DFT results

With r2SCAN, we obtain for Mn2Fe3Pb in I41/amd a unit cell volume (24 atoms) of 358.1 Å³. With r2SCAN, we obtain for AgCo3IrAl3 in P4mm a unit cell volume of 108.1 Å³, a number of atoms in the cell of 8 and a volume per atom of 13.51 Å³. With r2SCAN, we obtain for LuScTa2N4O2 in Fmm2 a unit cell volume of 478.1 Å³, a number of atoms in the cell of 40 and a volume per atom of 11.95 Å³. Calculations on La3CoCu in P-1 with r2SCAN yield a unit cell volume (10 atoms) of 271.9 Å³. Calculations on NaBiHgF6 in P3 with r2SCAN yield a unit cell volume (9 atoms) of 117.3 Å³. With r2SCAN, we obtain for PbSi6C in P3m1 a unit cell volume of 154.4 Å³ and a number of atoms in the cell of 8. Calculations on GdTa7O19 in P-6c2 with r2SCAN yield a unit cell volume of 667.4 Å³ and a number of formula units Z of 2. With r2SCAN+U, we obtain for Ce7Y2Pt2Pa2O24 in Immm a unit cell volume (Z = 2) of 981.2 Å³. Calculations on Ga2CS in I-42d with PBEsol yield a unit cell volume (Z = 4) of 250.5 Å³. Calculations on C8H8O2Te2 in P-1 with r2SCAN+D3(BJ) yield a unit cell volume (20 atoms) of 230.6 Å³. With HSE06, we obtain for Ta3Ru in P4/mmm a unit cell volume of 67.06 Å³ and a number of formula units Z of 1. Calculations on FeCo3B2 in Fmm2 with r2SCAN yield a unit cell volume (Z = 4) of 209.8 Å³ and a volume per atom of 8.740 Å³. With r2SCAN+rVV10, we obtain for LaNpCl6 in P-6 a unit cell volume (8 atoms) of 205.9 Å³. Calculations on MgZr2Ir3 in P4/mmm with r2SCAN+SOC yield a unit cell volume (6 atoms) of 101.9 Å³. Calculations on Rb2MoO2S2 in C2/c with PBEsol yield a unit cell volume of 705.2 Å³ and a number of formula units Z of 4. With r2SCAN, we obtain for Rb2MoF5 in P4/mmm a unit cell volume (8 atoms) of 162.6 Å³ and a volume per atom of 20.32 Å³. Calculations on EuFeO2 in P4/mmm with r2SCAN yield a unit cell volume of 51.44 Å³ and a number of atoms in the cell of 4. With r2SCAN, we obtain for MnTa3O6 in P6322 a unit cell volume of 243.8 Å³ and a number of formula units Z of 2. Calculations on Si6S5 in C2/m with PBEsol yield a unit cell volume (Z = 2) of 444.4 Å³. With r2SCAN, we obtain for Al4ZrTiO10 in Amm2 a unit cell volume of 340.6 Å³ and a number of atoms in the cell of 32. With BEEF-vdW, we obtain for VFeO3 in R3c a unit cell volume (hexagonal axes, 30 atoms) of 306.1 Å³. With r2SCAN+rVV10, we obtain for rhombohedral cesium germanium trichloride in R3m a unit cell volume (hexagonal axes) of 461.7 Å³, a number of atoms in the cell of 15 and a volume per atom of 30.78 Å³. With r2SCAN, we obtain for lithium fluoride (LiF) in P63/mmc a unit cell volume (4 atoms) of 36.96 Å³ and a volume per atom of 9.240 Å³. Calculations on Ni6TiSi3Ge in Amm2 with MACE-MPA-0 (machine-learned potential) yield a unit cell volume (Z = 2) of 270.0 Å³. Calculations on Ca2O2Br3 in C2/m with PBEsol yield a unit cell volume (Z = 2) of 345.1 Å³. With r2SCAN, we obtain for SiGe in P-6m2 a unit cell volume of 85.23 Å³ and a number of formula units Z of 2. Calculations on Ba2ScGaO4F2 in I4/mmm with r2SCAN yield a unit cell volume (Z = 2) of 273.4 Å³. Calculations on CsSrP in R-3m with SOGGA yield a unit cell volume (hexagonal axes, 18 atoms) of 681.5 Å³. With PET-OMAD-S (machine-learned potential), we obtain for Sn6PbSi3 in R3m a unit cell volume (hexagonal axes, 30 atoms) of 912.7 Å³. Calculations on hexagonal antiperovskite Ba3SbN in P63/mmc with r2SCAN+rVV10 yield a unit cell volume of 325.3 Å³, a number of atoms in the cell of 10 and a volume per atom of 32.53 Å³. With r2SCAN, we obtain for TiZnSb in P4/nmm a unit cell volume of 115.9 Å³ and a number of formula units Z of 2. Calculations on (AsH2Cl)(PH2Cl) in P1 with r2SCAN+D4 yield a unit cell volume (16 atoms) of 278.6 Å³.